Mn5Ga2Al [I4/mmm] by r²SCAN -> elastic shear modulus 62 GPa
NaBaIrH6 [F-43m] by r²SCAN -> elastic shear modulus 15.5 GPa, Young's modulus E 40.8 GPa, Poisson coefficient 0.31, ρ_calc 5.04 g/cc, bulk modulus 36.4 GPa, universal elastic anisotropy (A_U) 0.29